DFT results

orthorhombic LaCuAl2 (Cmcm, #63)
functional: r2SCAN meta-GGA
formation energy per atom: -0.5 eV per atom

orthorhombic Cu2MgSiSe2S2 (Fmm2, #42), hole-type charge carriers
functional: HSE06+SOC
Seebeck coefficient at 600 K and a carrier concentration of 1e+18 cm⁻³: 673 μV/K
Seebeck coefficient at 600 K and a carrier concentration of 1e+19 cm⁻³: 476 μV/K
Seebeck coefficient at 600 K and a carrier concentration of 1e+20 cm⁻³: 294 μV/K
Seebeck coefficient at 600 K and a carrier concentration of 1e+21 cm⁻³: 154 μV/K

BaGeTeO6 (P-6c2)
functional: r2SCAN meta-GGA
theoretical density: 5.46 g cm⁻³
formation energy with respect to competing phases: -58 meV per atom
cohesive energy: 4.77 eV per atom

tetragonal V8Co (I4/mmm, #139), (110) surface, 12.3 Å thick layer
functional: HSE06 hybrid DFT
computed E_g: 0.0 eV

trigonal K3NaCo2Cl8 (P-3m1, #164)
functional: r²SCAN+U+rVV10
energy above the hull (EAH): 53 meV per atom
theoretical density: 2.34 g cm⁻³

HfZrO4 (Pc), Al on Hf's site next to Sc on Hf's site, an ordered alloy
functional: HSE06 hybrid DFT
remark: the host may rearrange around Al_Hf–Sc_Hf(0)
magnetic moment (q = 0): 0 μB

ScCl3 (0001)/MoSe2 (0001) heterostructure
functional: r²SCAN+rVV10 with HSE06 band edges
VBM of ScCl3 relative to MoSe2: -3.58 eV
CBM of ScCl3 relative to MoSe2: 0.172 eV

monoclinic Ag6W3O8(TeO3)4 (C2/c, #15), Te monovacancy (V(Te)), 8f lattice site located at 0.23, 0.37, 0.65
functional: r²SCAN with HSE06 band edges
(+/0) charge transition level above the VBM: 0.61 eV
(+/0) charge transition level below the CBM: 3.28 eV
(0/-) charge transition level above the VBM: 0.66 eV
(0/-) charge transition level below the CBM: 3.22 eV
(3-/4-) charge transition level above the VBM: 1.42 eV
(3-/4-) charge transition level below the CBM: 2.47 eV

CsAlF4·2H2O (C2/c)
functional: r²SCAN shifted to the HSE06 gap
long-wavelength limit of the optical refractive index n_∞: 1.43
ε_∞: 2.06
n(589 nm): 1.44
static electronic birefringence: 0.017
birefringence value (Δn) at λ = 589 nm: 0.017
Abbe number (ν_d): 100

hexagonal Ti4AsN3 (P63/mmc, #194)
functional: r2SCAN meta-GGA
average Bader volume per Ti atom: 8.4 Å3
average Bader volume per As atom: 19.9 Å3
average Bader volume per N atom: 11.7 Å3

NpP (Fm-3m), (111) surface, ending in half a plane of P over Np
functional: r2SCAN meta-GGA
Δz of surface P (positive away from the slab center): -0.30 Å

Si0.65625Ge0.34375/Si0.875Ge0.125 on Si(001)
functional: HSE06+SOC
CBM of Si0.875Ge0.125 relative to Si0.65625Ge0.34375: -0.080 eV
VBM of Si0.65625Ge0.34375 relative to Si0.875Ge0.125: 0.227 eV
computed energy gap of Si0.65625Ge0.34375: 0.875 eV
computed energy gap of Si0.875Ge0.125: 1.022 eV

monoclinic BiO2 (dibismuth tetroxide) (C2/c, #15)
functional: r2SCAN meta-GGA
formation energy per atom: -1.1 eV per atom

orthorhombic K5GdO4 (Pmmn, #59)
functional: HSE06 hybrid DFT
computed E_g: 3.5 eV

Li2Al2SeS3 (C2)
functional: r2SCAN meta-GGA
electron effective mass along the b axis: 0.40 m₀
electron effective mass along c: 0.41 m₀
conduction-band effective mass along the bc-plane normal: 0.49 m₀

rhombohedral YBi2NiO6 (R3, #146)
functional: r²SCAN+U
separation of the two highest valence bands in the VBM spin channel: 0.15 eV

K2NbI4Br2 (C2/m)
functional: r²SCAN+rVV10
energy above the hull (EAH): 3 meV per atom
cohesive energy: 3.15 eV per atom
theoretical density: 4.26 g cm⁻³
SOC-corrected formation energy: -1.203 eV per atom

orthorhombic RuIr (Pmma, #51)
functional: r2SCAN meta-GGA
incompressibility: 362 GPa

La3Au8Sn3 (Immm)
functional: r2SCAN meta-GGA
computed E_g: 0.0 eV

α-In2Se3 monolayer (octahedral In down) contacted by Os (10-10)
functional: r²SCAN+rVV10
remark: the sheet didn't stay whole
unrelaxed interfacial cleavage energy: 3.896 J m-2
out-of-plane spacing between the 2D layer and the electrode: 1.926 Å
work function Φ of the contact: 5.197 eV
shift of the vacuum level caused by the 2D overlayer: -0.850 eV

trigonal Mg5HgS4Se2 (P3m1, #156), (11-20)-plane biaxial strain: -3%
functional: B1WC
energy at which optical absorption first reaches 10 per micrometre: 4.176 eV
optical reflectance for 589 nm light: 15.56 %
n(589 nm): 2.303
k (589 nm): 0.005
n(193 nm): 2.916
k (193 nm): 0.834

hexagonal LaAgSn (P63/mmc, #194)
functional: r2SCAN meta-GGA
computed E_g (with SOC): 0.00 eV

rhombohedral FeGa (R-3m, #166)
functional: r²SCAN+SOC
total spin magnetisation (μ₀M_spin): 1.04 T

monoclinic Ca8Pt2Bi (C2/m, #12)
functional: r2SCAN meta-GGA
mean Bader charge on calcium atoms: 1.18 e
mean Bader charge on platinum atoms: -3.53 e
mean Bader charge on bismuth atoms: -2.38 e